First-principles data

crystal	space group	case	theory	remark	result
hexagonal GaB₂As₃	P6₃mc, No. 186	under biaxial strain of +1% in the (0001) plane	PBEsol	-	electronic DOS in a window of about ±0.4 eV centered on the Fermi energy 0.100 states/eV per atom; E(ε) − E(0) 2.367 meV atom⁻¹; average in-plane normal stress (+ tensile, − compressive) 2.350 GPa
cubic AlPt₃	-	Si_Pt defect, Si doping level: 16.7%	r2SCAN	-	electronic DOS in a window of about ±0.4 eV centered on the Fermi energy 0.392 states/eV per atom
orthorhombic Pt₃FeY₂Si₄	C222, No. 21	-	TASK	-	electronic DOS in a window of about ±0.4 eV centered on the Fermi energy 0.344 states/eV per atom
orthorhombic CrInCuS₄	Imma, No. 74	-	MGGAC	-	electronic DOS in a window of about ±0.4 eV centered on the Fermi energy 0.474 states/eV per atom; degree of spin polarisation around EF 50.30 %; maximum site-projected spin moment 2.906 μB
1T-SiTe₂	-	-	LDA	doubtful	electronic DOS in a window of about ±0.4 eV centered on the Fermi energy 0.398 states/eV per atom
orthorhombic Al₃Cu₂Mn	Cmmm, No. 65	-	PBEsol	-	electronic DOS in a window of about ±0.4 eV centered on the Fermi energy 0.495 states/eV per atom; modulus of rigidity (Hill average) 63.79 GPa; VRH Young's modulus 164.7 GPa; highest phonon frequency at q = 0 for the cell used in the calculation 365.2 1/cm; maximum site-projected spin moment 1.209 μB; Voigt-Reuss-Hill Poisson ratio ν_VRH 0.291
triclinic W₄Ta₂PS₉Se₂	P1, No. 1	pair arrangement: intermediate	HSE06+D3(BJ)	-	electronic DOS in a window of about ±0.4 eV centered on the Fermi energy 0.286 states/eV per atom
rhombohedral NiCa₄	R-3m, No. 166	Cu_Ni defect, sublattice concentration 1/7	HSE12s	-	electronic DOS in a window of about ±0.4 eV centered on the Fermi energy 0.636 states/eV per atom
orthorhombic Al₂Fe₅Si	Fmmm, No. 69	-	AM05	-	electronic DOS in a window of about ±0.4 eV centered on the Fermi energy 0.835 states/eV per atom; maximum site-projected spin moment 2.126 μB
hexagonal Ga₂Cu₂ZrHf	P-6m2, No. 187	-0.5% uniaxial strain parallel to [0001]	r2SCAN	-	electronic DOS in a window of about ±0.4 eV centered on the Fermi energy 0.622 states/eV per atom; E(ε) − E(0) 0.240 meV atom⁻¹; applied uniaxial stress (σ > 0 for tension) -0.476 GPa
Rb2FeRuO6	R3m	-	PBEsol	-	electronic DOS in a window of about ±0.4 eV centered on the Fermi energy 0.295 states/eV per atom; degree of spin polarisation around EF -13.75 %; modulus of rigidity (Hill average) 36.09 GPa; VRH Young's modulus 91.61 GPa; highest phonon frequency at q = 0 for the cell used in the calculation 693.0 1/cm; maximum site-projected spin moment 1.121 μB
Ru7Rh2Pt5	P3m1	Au substituting for Pt (site 2 of 5), 20% Au	PBEsol	-	electronic DOS in a window of about ±0.4 eV centered on the Fermi energy 1.125 states/eV per atom
rock-salt MoN	-	-	HSE06	-	electronic DOS in a window of about ±0.4 eV centered on the Fermi energy 0.666 states/eV per atom; highest phonon frequency at q = 0 for the cell used in the calculation 400.4 1/cm
L10 NiPd	P4/mmm	-	mBEEF	doubtful	electronic DOS in a window of about ±0.4 eV centered on the Fermi energy 1.145 states/eV per atom; maximum site-projected spin moment 0.966 μB
hexagonal In₂Pd₄ZrHf	P-6m2, No. 187	Zrᵢ⁰ defect, 32-atom supercell	PBEsol	-	electronic DOS in a window of about ±0.4 eV centered on the Fermi energy 0.554 states/eV per atom
AlV₂C MAX phase	-	Br_C defect, sublattice concentration 1/8	PBEsol	-	electronic DOS in a window of about ±0.4 eV centered on the Fermi energy 0.638 states/eV per atom